Zr2CN (space group R-3m) by SevenNet-l3i5 (machine-learned potential) => volume of the unit cell (hexagonal axes) 152.9 Å³, number of atoms in the cell 12
Cu3As (space group I-43d) by PET-OMAD-S (machine-learned potential) => volume of the unit cell (Z = 16) 860.7 Å³